Simulation summary

| Compound | Space group | Functional | Result |
|---|---|---|---|
| Pd2CuAg | R-3m | DFT-r2SCAN | energy above hull 27 meV/atom; cohesive energy 3.81 eV/atom; states at Fermi level 0.47 per eV per atom; unenhanced Sommerfeld coefficient 4.40 mJ/(mol K²); density 10.87 g/cm³ |
| MnAu6Zn2 | C2/c | DFT-r2SCAN | energy above hull 36 meV/atom; cohesive energy 3.15 eV/atom; states at Fermi level 0.23 per eV per atom; unenhanced Sommerfeld coefficient 4.86 mJ/(mol K²); density 15.11 g/cm³; formation energy with spin-orbit coupling -0.191 eV/atom |